Calculated properties

MnNi2AgN (manganese nickel silver nitride) [No. 123] by DFT (r2SCAN) => real part of the dielectric function at 633 nm 0.25, imaginary permittivity ε″ at 633 nm 21
intermetallic LaPdAl4 [No. 63] by DFT (r2SCAN) => real part of the dielectric function at 633 nm -5.0, imaginary permittivity ε″ at 633 nm 24
Mg3Ni2Ga [Fd-3m] by DFT (r2SCAN) => real part of the dielectric function at 633 nm -14, imaginary permittivity ε″ at 633 nm 28
intermetallic YPt4Al3 [No. 166] by DFT (r2SCAN) => real part of the dielectric function at 633 nm -11, imaginary permittivity ε″ at 633 nm 22